DFT results

Within DFT (PBE), CsCl-type GaIr (space group Pm-3m) is found to have a cell volume of 28.61 Å³ and a number of atoms in the cell of 2.
H6MoZn (space group R-3m) was studied in DFT (r2SCAN), where its cell volume V (hexagonal axes, Z = 3) equals 148.5 Å³.
BaCdIn2Pb (space group I4mm) was studied in DFT (r2SCAN), where its conventional cell volume equals 310.5 Å³ and its number of formula units Z equals 2.
MoS3TeW (space group Pmn2_1) was studied in PBE+D3(BJ), where its volume of the conventional unit cell equals 229.4 Å³ and its number of formula units Z equals 2.